First-principles data

With r2SCAN meta-GGA, we obtain for orthorhombic MnCo5Ga6 [Immm, #71] (remark: doubtful) a volume of the conventional unit cell of 289.5 Å³, a number of atoms in the cell of 24 and a volume per atom of 12.06 Å³.

Calculations on tetragonal KLiMgSe2 [I-4m2, #119] with DFT (PBEsol) yield a cell volume of 244.2 Å³ and a number of atoms in the cell of 10.

Calculations on SrNiRhCu [R3m] with r2SCAN meta-GGA yield a cell volume V (hexagonal axes, Z = 3) of 235.7 Å³.

With MACE-MPA-0 (machine-learned potential), we obtain for Sc2AlInO6 [R3] a unit cell volume (hexagonal axes) of 341.8 Å³ and a number of formula units Z of 3.

Calculations on tetragonal WZn2Ga [P4/mmm, #123] with vdW-DF2 yield a conventional cell volume (4 atoms) of 64.34 Å³.

With r2SCAN+D4, we obtain for GeAs [R3m] a unit cell volume (hexagonal axes) of 964.7 Å³ and a number of atoms in the cell of 42.

Calculations on trigonal MgTeO3 [P-31m, #162] with DFT (PBE) yield a unit-cell volume of 210.4 Å³ and a number of formula units Z of 2.

Calculations on orthorhombic NbMoPtAl5 [Pmm2, #25] with PET-OMAD-S (machine-learned potential) yield a unit cell volume (8 atoms) of 121.4 Å³.

With AM05, we obtain for monoclinic Li3H3I2ClBr3 [Cm, #8] a cell volume V (24 atoms) of 637.9 Å³ and a volume per atom of 26.58 Å³.

Calculations on hexagonal CaIn2P2 [P63/mmc, #194] with HSE06 hybrid DFT yield a unit-cell volume of 247.7 Å³ and a number of atoms in the cell of 10.

With DFT (PBEsol), we obtain for ScPtPdIn [Imm2] a conventional cell volume of 136.8 Å³, a number of atoms in the cell of 8 and a volume per atom of 17.10 Å³.

Calculations on Cs2NaLaSb2 [Ibam] with r2SCAN meta-GGA yield a unit-cell volume (Z = 4) of 1084 Å³ and a volume per atom of 45.16 Å³.

Calculations on orthorhombic Fe2PtNi [Pmmm, #47] with EAM (force field) yield a conventional cell volume of 47.31 Å³ and a number of atoms in the cell of 4.

Calculations on monoclinic V2NiCu [P21/m, #11] with r2SCAN meta-GGA yield a cell volume V (80 atoms) of 969.6 Å³.

Calculations on trigonal RuRh [P-3m1, #164] with optB88-vdW yield a conventional cell volume of 56.56 Å³ and a number of formula units Z of 2.

Calculations on triclinic Bi3Sb3S2Te7 [P1, #1] with rVV10 yield a unit cell volume (Z = 1) of 497.3 Å³.